Simulation summary

According to r2SCAN+rVV10, Mg2Al2Se5 in P-3m1 has a layer strain upon isolation from the bulk of 0.0 %, a basal spacing of the crystal of 16.03 angstrom and a distance of closest approach between atoms of different layers of 4.03 angstrom. At the r2SCAN+rVV10 level, HfGeTe in P4/nmm shows a layer strain upon isolation from the bulk of -0.3 %, a basal spacing of the crystal of 9.91 angstrom and a distance of closest approach between atoms of different layers of 4.01 angstrom.